First-principles data

Within SevenNet-0 (machine-learned potential), SnSiGe2 (space group R3m) is found to have a volume of the unit cell (hexagonal axes) of 306.3 Å³ and a number of formula units Z of 3.
Within DFT (r2SCAN), Na2LiDyCl6 (space group R3) is found to have a volume of the unit cell (hexagonal axes, 30 atoms) of 729.3 Å³.